Computed values

tetragonal Rh4NiPtZn6 (I4/mmm, no. 139) by r²SCAN → energy of formation -0.4 eV/atom
(110)-oriented tetragonal MnAl4 surface (I4/m, no. 87), 13.2 Å film by TASK → net moment 0.6 μB/atom
cubic NiGe2 (Fm-3m, no. 225), on the lattice of NiSi2 by r²SCAN → density of states within about 0.2 eV of the Fermi level 0.285 states/eV per atom, mean Fermi velocity 8.341 10⁵ m/s, largest spin moment on one atom 0.000 μB, Drude plasma energy (mean over directions) 6.727 eV, resistivity times mean free path, ρλ (mean over directions) 10.53 10⁻¹⁶ Ω m²
orthorhombic GaVO4 (Cmcm, no. 63) by PET-OMAD-S (machine-learned potential) → volume 11 Å³/atom